According to MACE-MPA-0 (machine-learned potential), SnHfTe4 in No. 74 has a unit cell volume of 827.7 Å³ and a number of formula units Z of 4. According to r²SCAN, Ca4GdO(BO3)3 in Cm has a unit cell volume (Z = 2) of 449.3 Å³. According to MACE-MPA-0+D3(BJ) (machine-learned potential), CuPt-ordered In$_{0.5}$Ga$_{0.5}$Sb has a unit cell volume (hexagonal axes) of 380.7 Å³ and a number of atoms in the cell of 12. At the HSE06+D3 level, N$_{9}$Sb in R$\bar{3}$ shows a unit cell volume (hexagonal axes) of 904.9 Å³ and a number of formula units Z of 6. At the PBEsol level, CsGeS$_{2}$Te in P1 shows a unit cell volume of 335.1 Å³ and a number of formula units Z of 2. According to PBE, Pb2ZrTiO6 in Pmm2 has a unit cell volume (10 atoms) of 143.4 Å³. At the revPBE level, MgZnSSe in R3m shows a unit cell volume (hexagonal axes) of 229.5 Å³, a number of formula units Z of 3 and a volume per atom of 19.13 Å³. According to SevenNet-l3i5 (machine-learned potential), rock salt BrNa in Fm$\bar{3}$m has a unit cell volume (Z = 4) of 220.4 Å³. According to r²SCAN, Mg$_{3}$Ni$_{2}$Pd$_{4}$Sb$_{3}$ in Imm2 has a unit cell volume (24 atoms) of 389.9 Å³ and a volume per atom of 16.25 Å³. At the r²SCAN level, Eu$_{3}$O$_{7}$U in P$\bar{1}$ shows a unit cell volume (Z = 2) of 333.1 Å³ and a volume per atom of 15.14 Å³. According to PBEsol, BiInSe$_{2}$ in Cm has a unit cell volume (32 atoms) of 871.3 Å³. At the r²SCAN level, Sr6Si2NH in R3 shows a unit cell volume (hexagonal axes, 30 atoms) of 926.4 Å³. According to MACE-MPA-0 (machine-learned potential), Hf4CN3 in Pm-3m has a unit cell volume (8 atoms) of 93.90 Å³ and a volume per atom of 11.74 Å³. At the r2SCAN+rVV10 level, alpha-NiS shows a unit cell volume of 55.48 Å³ and a number of formula units Z of 2. According to r²SCAN, La4Cu3Bi8 in P-42m has a unit cell volume of 426.1 Å³ and a number of atoms in the cell of 15. According to PBEsol, CaCuNiP$_{2}$ in I$\bar{4}$m2 has a unit cell volume (Z = 2) of 143.5 Å³. According to r²SCAN, KNa$_{3}$O$_{5}$W in C2/m has a unit cell volume (Z = 4) of 582.4 Å³. At the SevenNet-l3i5 (machine-learned potential) level, Al$_{4}$NP$_{2}$Sb in P$\bar{4}$m2 shows a unit cell volume of 153.5 Å³ and a number of atoms in the cell of 8. According to MACE-MPA-0 (machine-learned potential), Ag$_{4}$In$_{4}$S$_{3}$Se$_{5}$ in P1 has a unit cell volume of 444.3 Å³, a number of atoms in the cell of 16 and a volume per atom of 27.77 Å³. At the r²SCAN level, L12 Ti3Al in Pm-3m shows a unit cell volume (4 atoms) of 66.01 Å³. At the r²SCAN level, AlAs$_{2}$In$_{2}$N in P3m1 shows a unit cell volume of 132.0 Å³, a number of atoms in the cell of 6 and a volume per atom of 22.01 Å³. At the PBEsol level, Br$_{6}$NaPbTl in P312 shows a unit cell volume of 301.7 Å³ and a number of atoms in the cell of 9. According to r²SCAN, AgF$_{6}$GeTl in P312 has a unit cell volume of 160.6 Å³ and a number of formula units Z of 1. At the r²SCAN level, TiIr2Zn in P4/mmm shows a unit cell volume of 56.64 Å³, a number of formula units Z of 1 and a volume per atom of 14.16 Å³.